According to r2SCAN meta-GGA, Sc₅NiGa₂ (#55) has a ΔE_hull of 56 meV/atom, a cohesive energy of the solid of 4.30 eV atom⁻¹, a Fermi-level density of states of 0.69 per eV per atom, a band value of the electronic specific heat coefficient of 12.96 mJ/(mol K²) and a D_calc of 4.47 g/cm3.
According to r2SCAN meta-GGA, Mg₈InAl₂ (#44) has a ΔE_hull of 52 meV/atom, a cohesive energy of the solid of 2.11 eV atom⁻¹, a Fermi-level density of states of 0.36 per eV per atom, a band value of the electronic specific heat coefficient of 9.3 mJ/(mol K²) and a D_calc of 2.52 g/cm3.
At the r2SCAN meta-GGA level, Sr2Pt3Zn4Al (P-4m2) shows a ΔE_hull of 84 meV/atom, a cohesive energy of the solid of 3.67 eV atom⁻¹, a Fermi-level density of states of 0.40 per eV per atom, a band value of the electronic specific heat coefficient of 9.3 mJ/(mol K²), a D_calc of 8.91 g/cm3 and a ΔEf with SOC of -0.632 eV atom⁻¹.
According to r2SCAN meta-GGA, HfAu (#129) has a ΔE_hull of 0.0 meV/atom, a cohesive energy of the solid of 5.48 eV atom⁻¹, a Fermi-level density of states of 0.47 per eV per atom, a band value of the electronic specific heat coefficient of 2.20 mJ/(mol K²), a D_calc of 16.17 g/cm3 and a ΔEf with SOC of -0.606 eV atom⁻¹.
According to r2SCAN meta-GGA, Ca₃NiIn₃Sn₂ (#189) has a ΔE_hull of 43 meV/atom, a cohesive energy of the solid of 3.27 eV atom⁻¹, a Fermi-level density of states of 0.27 per eV per atom, a band value of the electronic specific heat coefficient of 5.85 mJ/(mol K²), a D_calc of 5.68 g/cm3 and a ΔEf with SOC of -0.541 eV atom⁻¹.
According to r²SCAN+rVV10, In₇GaBi₄ (#12) has a ΔE_hull of 103 meV/atom, a cohesive energy of the solid of 2.57 eV atom⁻¹, a Fermi-level density of states of 0.42 per eV per atom, a band value of the electronic specific heat coefficient of 11.9 mJ/(mol K²), a D_calc of 7.90 g/cm3 and a ΔEf with SOC of 0.082 eV atom⁻¹.
At the r2SCAN meta-GGA level, Ta₄NiP (#124) shows a ΔE_hull of 129 meV/atom, a cohesive energy of the solid of 7.15 eV atom⁻¹, a Fermi-level density of states of 0.65 per eV per atom, a band value of the electronic specific heat coefficient of 9.18 mJ/(mol K²), a D_calc of 14.6 g/cm3 and a ΔEf with SOC of -0.512 eV atom⁻¹.
At the r2SCAN meta-GGA level, Sr2PtInO6 (P21/c) shows a ΔE_hull of 8 meV/atom, a cohesive energy of the solid of 4.83 eV atom⁻¹, a Fermi-level density of states of 0.50 per eV per atom, a band value of the electronic specific heat coefficient of 11.8 mJ/(mol K²), a D_calc of 7.33 g/cm3 and a ΔEf with SOC of -1.977 eV atom⁻¹.